compound; space group; functional; result
Co3As; Fm-3m; r2SCAN meta-GGA; "unit cell volume (Z = 4) 183.8 Å³; volume per atom 11.49 Å³"
Re4Fe2PdNi3; P4mm, #99; MACE-MPA-0 (machine-learned potential); cell volume V (10 atoms) 130.8 Å³